{"formula": "Co3Rh5", "sg": "C2/m", "xc": "DFT (PBEsol)", "bulk modulus B0 [GPa]": 256}